Calculated properties

Calculations on C4H12I5N (C2/c) with r2SCAN+rVV10 yield a unit cell volume (Z = 4) of 1453 Å³. With PBE+U, we obtain for Gd₃CoAu₂Cu₃ (R3̄, no. 148) a unit cell volume (hexagonal axes, 54 atoms) of 1068 Å³ and a volume per atom of 19.77 Å³.